Simulation summary

r²SCAN+U predicts that BaNiIrO6 (P312) has an entropy of lattice vibrations at 50 K of 18.9 J/(mol K), an entropy of lattice vibrations at 100 K of 53.1 J/(mol K), an entropy of lattice vibrations at 200 K of 120.6 J/(mol K), an entropy of lattice vibrations at 298 K of 180.9 J/(mol K), an entropy of lattice vibrations at 600 K of 313.2 J/(mol K) and an entropy of lattice vibrations at 1000 K of 422.1 J/(mol K).

r2SCAN meta-GGA gives ZnGaON (Pmc2₁, No. 26) an entropy of lattice vibrations at 50 K of 4.4 J/(mol K), an entropy of lattice vibrations at 100 K of 19.2 J/(mol K), an entropy of lattice vibrations at 200 K of 50.4 J/(mol K), an entropy of lattice vibrations at 298 K of 77.6 J/(mol K), an entropy of lattice vibrations at 600 K of 137.2 J/(mol K) and an entropy of lattice vibrations at 1000 K of 185.6 J/(mol K).

r2SCAN meta-GGA predicts that BaRh2 (Fd-3m) has an entropy of lattice vibrations at 50 K of 22.5 J/(mol K), an entropy of lattice vibrations at 100 K of 59.4 J/(mol K), an entropy of lattice vibrations at 200 K of 106.5 J/(mol K), an entropy of lattice vibrations at 298 K of 135.3 J/(mol K), an entropy of lattice vibrations at 600 K of 187.2 J/(mol K) and an entropy of lattice vibrations at 1000 K of 225.3 J/(mol K).

r2SCAN meta-GGA gives BiPtSe (P2₁3, No. 198) an entropy of lattice vibrations at 50 K of 20.4 J/(mol K), an entropy of lattice vibrations at 100 K of 53.7 J/(mol K), an entropy of lattice vibrations at 200 K of 99.3 J/(mol K), an entropy of lattice vibrations at 298 K of 127.8 J/(mol K), an entropy of lattice vibrations at 600 K of 179.4 J/(mol K) and an entropy of lattice vibrations at 1000 K of 217.5 J/(mol K).

r2SCAN meta-GGA gives Ca₂VN₃ (C2/c, No. 15) an entropy of lattice vibrations at 50 K of 5.4 J/(mol K), an entropy of lattice vibrations at 100 K of 25.2 J/(mol K), an entropy of lattice vibrations at 200 K of 73.2 J/(mol K), an entropy of lattice vibrations at 298 K of 114.0 J/(mol K), an entropy of lattice vibrations at 600 K of 202.8 J/(mol K) and an entropy of lattice vibrations at 1000 K of 275.4 J/(mol K).

r2SCAN meta-GGA predicts that Y₃AlVS₇ (P6₃, No. 173) has an entropy of lattice vibrations at 50 K of 24 J/(mol K), an entropy of lattice vibrations at 100 K of 92 J/(mol K), an entropy of lattice vibrations at 200 K of 228 J/(mol K), an entropy of lattice vibrations at 298 K of 329 J/(mol K), an entropy of lattice vibrations at 600 K of 526 J/(mol K) and an entropy of lattice vibrations at 1000 K of 676 J/(mol K).

r2SCAN meta-GGA predicts that Ta₇Co₆ mu phase has an entropy of lattice vibrations at 50 K of 39 J/(mol K), an entropy of lattice vibrations at 100 K of 142 J/(mol K), an entropy of lattice vibrations at 200 K of 316 J/(mol K), an entropy of lattice vibrations at 298 K of 434 J/(mol K), an entropy of lattice vibrations at 600 K of 654 J/(mol K) and an entropy of lattice vibrations at 1000 K of 818 J/(mol K).

r2SCAN meta-GGA predicts that La₅Sn₃Br (P6₃/mcm, No. 193) has an entropy of lattice vibrations at 50 K of 76.5 J/(mol K), an entropy of lattice vibrations at 100 K of 190.8 J/(mol K), an entropy of lattice vibrations at 200 K of 333.9 J/(mol K), an entropy of lattice vibrations at 298 K of 421.2 J/(mol K), an entropy of lattice vibrations at 600 K of 576.9 J/(mol K) and an entropy of lattice vibrations at 1000 K of 691.2 J/(mol K).

r²SCAN+U gives ZnScCrO4 (Imma) an entropy of lattice vibrations at 50 K of 4.2 J/(mol K), an entropy of lattice vibrations at 100 K of 21.7 J/(mol K), an entropy of lattice vibrations at 200 K of 69.3 J/(mol K), an entropy of lattice vibrations at 298 K of 115.5 J/(mol K), an entropy of lattice vibrations at 600 K of 219.8 J/(mol K) and an entropy of lattice vibrations at 1000 K of 304.5 J/(mol K).

r2SCAN meta-GGA gives Ba₂MgReN₄ (P2₁/m, No. 11) an entropy of lattice vibrations at 50 K of 20.8 J/(mol K), an entropy of lattice vibrations at 100 K of 64.0 J/(mol K), an entropy of lattice vibrations at 200 K of 141.6 J/(mol K), an entropy of lattice vibrations at 298 K of 201.6 J/(mol K), an entropy of lattice vibrations at 600 K of 324.8 J/(mol K) and an entropy of lattice vibrations at 1000 K of 422.4 J/(mol K).

r²SCAN+rVV10 predicts that MgZn₃Te₄ (I-42m, No. 121) has an entropy of lattice vibrations at 50 K of 53.6 J/(mol K), an entropy of lattice vibrations at 100 K of 132.0 J/(mol K), an entropy of lattice vibrations at 200 K of 246.4 J/(mol K), an entropy of lattice vibrations at 298 K of 320.8 J/(mol K), an entropy of lattice vibrations at 600 K of 456.8 J/(mol K) and an entropy of lattice vibrations at 1000 K of 557.6 J/(mol K).

r²SCAN+rVV10 gives Cs₂La₂PaSe₆ (C2/m, No. 12) an entropy of lattice vibrations at 50 K of 92 J/(mol K), an entropy of lattice vibrations at 100 K of 220 J/(mol K), an entropy of lattice vibrations at 200 K of 389 J/(mol K), an entropy of lattice vibrations at 298 K of 495 J/(mol K), an entropy of lattice vibrations at 600 K of 684 J/(mol K) and an entropy of lattice vibrations at 1000 K of 824 J/(mol K).

r2SCAN meta-GGA gives Sc₄SiSe₃ (I4/mmm, No. 139) an entropy of lattice vibrations at 50 K of 16.8 J/(mol K), an entropy of lattice vibrations at 100 K of 70.4 J/(mol K), an entropy of lattice vibrations at 200 K of 171.2 J/(mol K), an entropy of lattice vibrations at 298 K of 242.4 J/(mol K), an entropy of lattice vibrations at 600 K of 376.0 J/(mol K) and an entropy of lattice vibrations at 1000 K of 476.8 J/(mol K).

r2SCAN meta-GGA predicts that K₂Zr(BO₃)₂ (R-3m, No. 166) has an entropy of lattice vibrations at 50 K of 14 J/(mol K), an entropy of lattice vibrations at 100 K of 56 J/(mol K), an entropy of lattice vibrations at 200 K of 141 J/(mol K), an entropy of lattice vibrations at 298 K of 209 J/(mol K), an entropy of lattice vibrations at 600 K of 359 J/(mol K) and an entropy of lattice vibrations at 1000 K of 486 J/(mol K).

r2SCAN meta-GGA gives MgZr₄N₅ (I4/m, No. 87) an entropy of lattice vibrations at 50 K of 5 J/(mol K), an entropy of lattice vibrations at 100 K of 32 J/(mol K), an entropy of lattice vibrations at 200 K of 106 J/(mol K), an entropy of lattice vibrations at 298 K of 175 J/(mol K), an entropy of lattice vibrations at 600 K of 327 J/(mol K) and an entropy of lattice vibrations at 1000 K of 449 J/(mol K).

r²SCAN+rVV10 gives GeP₂Se₆ (R3, No. 146) an entropy of lattice vibrations at 50 K of 46.8 J/(mol K), an entropy of lattice vibrations at 100 K of 122.4 J/(mol K), an entropy of lattice vibrations at 200 K of 236.7 J/(mol K), an entropy of lattice vibrations at 298 K of 315.0 J/(mol K), an entropy of lattice vibrations at 600 K of 464.4 J/(mol K) and an entropy of lattice vibrations at 1000 K of 576.9 J/(mol K).